DFT results

When triclinic NaMo₆S₈ (No. 2) is calculated with r²SCAN, the root mean square Fermi velocity is 1.82 10⁵ m/s and the plasma frequency anisotropy ωp,max/ωp,min is 1.90.

When monoclinic Y₃Ni₂ (No. 12) is calculated with r²SCAN, the root mean square Fermi velocity is 2.89 10⁵ m/s.

We ran r²SCAN on Cr3Zn2C (P4132) and found that its root mean square Fermi velocity is 1.81 10⁵ m/s.

When Ru2VSi (Fm-3m) is calculated with r²SCAN, the root mean square Fermi velocity is 2.19 10⁵ m/s.

When Nb3Co3Ni17P6 (R3m) is calculated with r²SCAN, the root mean square Fermi velocity is 1.19 10⁵ m/s.

When triclinic Ta₃Co₂Ru₄B₆ (No. 1) is calculated with r²SCAN, the root mean square Fermi velocity is 1.29 10⁵ m/s.